Simulation summary

[perturbation theory (r2SCAN+U)] TiGeO3 (R-3): ion-clamped dielectric constant passed to AMSET = 5.5